DFT results

At the r²SCAN+rVV10 level, perovskite BaZrS3 [Pnma] shows a unit cell volume of 497.4 Å³ and a number of formula units Z of 4.